Simulation summary

Task: estimate the r2SCAN+U result for Co2O9Sr3Ti (space group C2).
Answer: mean Bader charge (Sr) 1.64 e, mean Bader charge (Co) 1.76 e, mean Bader charge (Ti) 2.32 e and mean Bader charge (O) -1.19 e